DFT results

MnAl2O4 (Imma, #74) | r2SCAN+U+rVV10 | net moment: 0.00 μB/formula unit
Rb2KGdI6 (C2, #5) | r2SCAN+rVV10 | net moment: 7.0 μB/formula unit
KZnAs (P63/mmc, #194) | r2SCAN+rVV10 | net moment: 0.00 μB/formula unit
Rb2CrBr4 (I4/mmm, #139) | DFT (PBEsol) (remark: other calculations of this phase find no net moment) | net moment: 4.00 μB/formula unit
Co3Ni (R-3m, #166) | vdW-DF-C09 | net moment: 5.41 μB/formula unit
V5Fe6Sn (Immm, #71) | r2SCAN meta-GGA | net moment: 5.91 μB/formula unit
KNaIr4Zn2Ge4 (P4mm, #99) | r2SCAN+rVV10 | net moment: 0.00 μB/formula unit
RbY4Ge5 (Cmcm) | r2SCAN meta-GGA | net moment: 0.00 μB/formula unit
Sr2Zn2Al (Immm) | r2SCAN meta-GGA | net moment: 0.00 μB/formula unit
Ti2MnSi2 (C2/m, #12) | r2SCAN meta-GGA | net moment: 0.00 μB/formula unit
Zr8Fe3Sb (P422) | DFT (PBE) | net moment: 0.00 μB/formula unit
CrTaO4 (I41md, #109) | HSE06 hybrid DFT (remark: the magnetic order is undecided) | net moment: 0.00 μB/formula unit
TlCuZnI4 (I222, #23) | r2SCAN meta-GGA | net moment: 0.00 μB/formula unit
EuH2 (Pnma) | r2SCAN meta-GGA | net moment: 7.00 μB/formula unit
BaCuF6 (R-3m, #166) | r2SCAN meta-GGA | net moment: 1.00 μB/formula unit
RbMnHfF7 (Cmcm, #63) | r2SCAN meta-GGA (remark: other calculations of this phase find no net moment) | net moment: 5.0 μB/formula unit
RbH2PO4 (P1, #1) | HSE06 hybrid DFT | net moment: 0.00 μB/formula unit
Ca3Al2As4 (C2/m) | r2SCAN+rVV10 | net moment: 0.00 μB/formula unit
RbNp(AsO4)2 (R-3, #148) | r2SCAN meta-GGA | net moment: 2.00 μB/formula unit
RuFe2Ni (P4/mmm, #123) | DFT (PBE) (remark: another spin order may be lower) | net moment: 5.10 μB/formula unit
NiSb2Te5 (P3) | r2SCAN+rVV10 | net moment: 0.00 μB/formula unit
FeCoPd2Mn2Ni2 (P2/m, #10) | DFT (PBEsol) (remark: doubtful; another spin order may be lower) | net moment: 2.90 μB/formula unit
Na8Pd4TeS7 (P1, #1) | rev-vdW-DF2 | net moment: 0.00 μB/formula unit
IrCrO4 (Cmmm, #65) | r2SCAN+rVV10 (remark: doubtful) | net moment: 1.41 μB/formula unit
SrSc7Hf8N16 (R-3m) | r2SCAN meta-GGA | net moment: 0.00 μB/formula unit
LaRhZnSi2 (I-4m2, #119) | r2SCAN meta-GGA | net moment: 0.00 μB/formula unit
Y3Ni8Cu (R3m, #160) | r2SCAN meta-GGA | net moment: 0.88 μB/formula unit
LiSbTe2 (R-3m, #166) | r2SCAN+rVV10 | net moment: 0.00 μB/formula unit
YSn3Sb4 (Pm-3m, #221) | DFT (PBEsol) | net moment: 0.00 μB/formula unit
Li3NbO3 (R-3, #148) | r2SCAN meta-GGA | net moment: 0.33 μB/formula unit
Tl2BaO4 (Fd-3m) | r2SCAN meta-GGA | net moment: 0.00 μB/formula unit
Nb5Mo4Fe (P4/mmm) | HISS | net moment: 1.11 μB/formula unit